Task: estimate the r2SCAN+U result for orthorhombic VCaO₃.
Answer: specific heat at 300 K 0.711 J/(g K)

Q: What does r2SCAN+U give for MnGa2O4 in Fd-3m?
A: The specific heat at 300 K is 0.522 J/(g K).

Q: What does r2SCAN give for orthorhombic perovskite bismuth indate in Pna2₁?
A: The specific heat at 300 K is 0.285 J/(g K).

Q: What does r2SCAN give for strontium vanadium oxide (Sr₅V₃O₁₃) in P6₃/m?
A: The specific heat at 300 K is 0.518 J/(g K).

Task: estimate the r2SCAN result for In₆PtGe₂O₉ in Fm3̄m.
Answer: specific heat at 300 K 0.318 J/(g K)

Q: What does r2SCAN give for beta-silicon nitride?
A: The specific heat at 300 K is 0.656 J/(g K).

Q: What does r2SCAN give for SrGe4O9 in P321?
A: The specific heat at 300 K is 0.481 J/(g K).

Q: What does r2SCAN give for lanthanum nickel indium sulfide (La₃NiInS₇) in P6₃?
A: The specific heat at 300 K is 0.345 J/(g K).